Simulation summary

## BiSb6As (R3m)
PBEsol+D3 results
heat of formation: 0.03 eV per atom

## AuTaWTe4I (C2/m), no spin
r2SCAN+rVV10 results
heat of formation: -0.17 eV per atom

## TiMoRe2 (Fm-3m)
r²SCAN results
heat of formation: -0.34 eV per atom

## Ac₆OsO₁₂ (#148)
r²SCAN results
heat of formation: -3.14 eV per atom

## Pb₇STe₆ (#12)
BEEF-vdW results
remark: doubtful: it includes the strain energy of another functional's geometry
heat of formation: -0.43 eV per atom

## Ac3O4I (P4/mmm)
r²SCAN results
heat of formation: -3.41 eV per atom

## K₃Y₃HfSe₈ (#166)
r2SCAN+rVV10 results
heat of formation: -1.95 eV per atom

## Fe₂PtAl₃ (#123)
r²SCAN results
heat of formation: -0.47 eV per atom